- Ce2O3 [P-3m1]: r²SCAN+U second-order elastic constant C11 219 GPa, second-order elastic constant C12 129 GPa, second-order elastic constant C13 86.5 GPa, second-order elastic constant C33 143 GPa, second-order elastic constant C44 64.4 GPa, second-order elastic constant C14 31.8 GPa
- orthorhombic As2Cr [Pnnm]: DFT-r2SCAN second-order elastic constant C44 44.4 GPa, second-order elastic constant C55 89.1 GPa, second-order elastic constant C66 85.1 GPa
- rhombohedral BaCs2O6P2 [R-3m]: DFT-r2SCAN second-order elastic constant C11 99.3 GPa, second-order elastic constant C12 38.9 GPa, second-order elastic constant C13 43.2 GPa, second-order elastic constant C33 68.2 GPa, second-order elastic constant C44 18.7 GPa, second-order elastic constant C14 -10.8 GPa
- C14H13Ag2NO5P2 [P-1]: r²SCAN+rVV10 second-order elastic constant C44 4.9 GPa, second-order elastic constant C55 5.8 GPa, second-order elastic constant C66 6.5 GPa, second-order elastic constant C14 -0.1 GPa, second-order elastic constant C15 4.2 GPa, second-order elastic constant C16 -1.1 GPa
- rhombohedral Co2Te3 [R-3c]: DFT-r2SCAN second-order elastic constant C11 141 GPa, second-order elastic constant C12 39.7 GPa, second-order elastic constant C13 48.3 GPa, second-order elastic constant C33 116 GPa, second-order elastic constant C44 49.7 GPa, second-order elastic constant C14 2.2 GPa
- monoclinic Mn5NiO12 [C2/m]: r²SCAN+U+rVV10 second-order elastic constant C46 -5.3 GPa
- CuAuSe2S2 [P21/m]: DFT-r2SCAN second-order elastic constant C44 30.2 GPa, second-order elastic constant C55 24.0 GPa, second-order elastic constant C66 26.2 GPa, second-order elastic constant C15 0.2 GPa, second-order elastic constant C25 0.9 GPa, second-order elastic constant C35 14.5 GPa
- monoclinic Ag3Mg4Zn2 [C2/m]: DFT-r2SCAN second-order elastic constant C44 24.1 GPa, second-order elastic constant C55 23.2 GPa, second-order elastic constant C66 41.5 GPa, second-order elastic constant C15 25.2 GPa, second-order elastic constant C25 -24.5 GPa, second-order elastic constant C35 -0.7 GPa